formula; functional; remark; result
P-3c1 Mg4Nb2O9(0001) on P63mc AlN(10-10); r²SCAN+rVV10; -; "work of separation 1.99 J/m2; shortest nearest-neighbour distance across the interface 1.86 Å; interface dipole potential -2.23 eV"
Rh(001) in contact with ZnO(11−20); r²SCAN+rVV10; this method failed a lab check: a work of adhesion's change between two substrates; "work of separation 1.89 J/m2; min(W_sep, 2γ_metal) 1.89 J/m2; contact angle θ 113 °"
P-3m1 ThCu2P2(0001) grown on P-3m1 Hf2N2S(0001); r²SCAN+rVV10; -; "work of separation 0.80 J/m2; shortest nearest-neighbour distance across the interface 1.97 Å; interface dipole potential 0.13 eV"
P4mm BaTiO3(100) on Pm-3m BaSnO3(100); r²SCAN+rVV10; -; "work of separation 2.83 J/m2; shortest nearest-neighbour distance across the interface 2.07 Å; interface dipole potential -2.55 eV"
Fe(110) in contact with Bi2O3(−101); r²SCAN+rVV10; this method failed a lab check: a work of adhesion's change between two substrates; "work of separation 1.63 J/m2; min(W_sep, 2γ_metal) 1.63 J/m2; contact angle θ 115 °"
F-43m NbFeSb(110) on Ima2 Sr2In2O5(100), fit 2; r²SCAN+rVV10; -; "work of separation 2.11 J/m2; shortest nearest-neighbour distance across the interface 1.88 Å; interface dipole potential -0.830 eV"
Ga(010) on RhSi(001) (FeSi structure); r²SCAN+rVV10; -; "work of separation 2.01 J/m2; min(W_sep, 2γ_metal) 2.01 J/m2; interfacial distance 1.83 Å"
P4/mmm TiAlN2(001) [rock salt (100)] grown on Fm-3m LiF(100); r²SCAN+rVV10; this method failed a lab check: work of separation; work of separation 1.44 J/m2
Cu(001) in contact with AlF3(10−10); r²SCAN+rVV10; this method failed a lab check: a work of adhesion's change between two substrates; "work of separation 0.23 J/m2; min(W_sep, 2γ_metal) 0.23 J/m2; contact angle θ 153 °"
P63mc KSnAs(10-10) grown on F-43m GaSb(110); r²SCAN+rVV10; -; "work of separation 0.577 J/m2; shortest nearest-neighbour distance across the interface 2.71 Å; interface dipole potential -1.52 eV"
R-3 MgTiO3(10-14) grown on Pnma GdGaO3(100); r²SCAN+rVV10; -; "work of separation 2.17 J/m2; shortest nearest-neighbour distance across the interface 1.97 Å; interface dipole potential 0.43 eV"
Al(001) in contact with ZnF2(110); r²SCAN+rVV10; this method failed its lab check; "work of separation 0.65 J/m2; min(W_sep, 2γ_metal) 0.65 J/m2; contact angle θ 117 °"
P63/mmc Ti2AlC(0001) grown on P63mc ZnO(10-10); r²SCAN+rVV10; this method failed a lab check: work of separation; work of separation 3.59 J/m2
P63/mmc Cd(0001) on Pca21 ZrO2(210); r²SCAN+rVV10; this method failed a lab check: work of separation; work of separation 0.69 J/m2
I4/mcm CuAl2(110) grown on Fm-3m K2Te(111); r²SCAN+rVV10; this method failed a lab check: work of separation; work of separation 0.38 J/m2
Cr(110) on TaC(110) (rock salt structure); r²SCAN+rVV10; -; "work of separation 4.60 J/m2; min(W_sep, 2γ_metal) 4.60 J/m2; contact angle θ 62.1 °; interfacial distance 1.80 Å"
Pnma CaZrO3(010) grown on P4/nmm SrTiN2(001); r²SCAN+rVV10; -; "work of separation 2.63 J/m2; shortest nearest-neighbour distance across the interface 2.28 Å; interface dipole potential 2.27 eV"
P4/mmm TiAlN2(001) [rock salt (100)] grown on I4/m Ba2CaWO6(001); r²SCAN+rVV10; this method failed a lab check: work of separation; work of separation 3.17 J/m2
Pm-3m Cu3Au(110) grown on P21/m HfS3(001); r²SCAN+rVV10; this method failed a lab check: work of separation; work of separation 1.56 J/m2
Pm-3m YZn(111) on Im-3m W(111), fit 3; r²SCAN+rVV10; -; "work of separation 3.76 J/m2; shortest nearest-neighbour distance across the interface 2.64 Å; contact potential difference Φ(YZn) − Φ(W) -0.596 eV"
Fm-3m MgS(100) grown on I-42d CuBSe2(110); r²SCAN+rVV10; -; "work of separation 0.33 J/m2; shortest nearest-neighbour distance across the interface 1.93 Å; interface dipole potential -0.92 eV"
Sr(111) in contact with diamond-type C(001); r²SCAN+rVV10; this method failed its lab check; "work of separation 2.27 J/m2; min(W_sep, 2γ_metal) 0.86 J/m2; contact angle θ 0 °"
Pm-3n Mo3Si(111) grown on P-3m1 Sb2Te(0001); r²SCAN+rVV10; -; "work of separation 2.61 J/m2; shortest nearest-neighbour distance across the interface 2.70 Å; contact potential difference Φ(Mo3Si) − Φ(Sb2Te) -0.180 eV"
Os(0001) in contact with W-terminated WC(0001); r²SCAN+rVV10; -; "work of separation 6.19 J/m2; min(W_sep, 2γ_metal) 6.19 J/m2; contact angle θ 46 °; interfacial distance 2.27 Å"